Computed values

Q: What does DFT-r2SCAN give for Th2MgRuTl (P21/m)?
A: The cell volume per atom is 26 Å^3/atom.

Q: What does r2SCAN+D3(BJ) give for a Zn-on-Ag substitution in BaMg2AgIn (I4mm) (20% Zn)?
A: The D(E) averaged from about 0.4 eV below to about 0.4 eV above EF is 0.660 states/eV per atom.

Task: estimate the DFT-PBEsol result for Sc4AgMg2In (R-3m).
Answer: cell volume per atom 21 Å^3/atom

Task: estimate the r2SCAN + spin-orbit coupling result for BaPdAs2 (Cmcm) (remark: The undoped crystal's own electrons and holes change the coefficient by 10 μV/K or more up to 10²¹ per cm³ at 300 K, up to 10²¹ at 600 K and up to 10²¹ at 900 K, and the second set's often at heavier doping and lower temperature too. Those values, of which some even have their sign reversed, hang on the overlap, and on giving electrons and holes the same relaxation time. r2SCAN can close a real gap).
Answer: undoped Seebeck coefficient α at 600 K (scattering rate ∝ DOS) -13 μV/K and undoped Seebeck coefficient α at 900 K (scattering rate ∝ DOS) -17 μV/K

Q: What does r2SCAN+rVV10 give for La6As3TeSe2 (C2/m)?
A: The electronic density of states at the Fermi level N(EF) is 0.41 per eV per atom.

Q: What does r2SCAN+D3(BJ)-ATM give for Na6OTe2 (Fm-3m)?
A: The enthalpy of formation is -1.2 eV per atom.

Task: estimate the DFT-r2SCAN result for AcCuPuO6 (C2).
Answer: electron band mass 17.00 m0

Task: estimate the DFT-r2SCAN result for SrSn (Cmcm).
Answer: theoretical band-gap energy (incl. SOC) 0.00 eV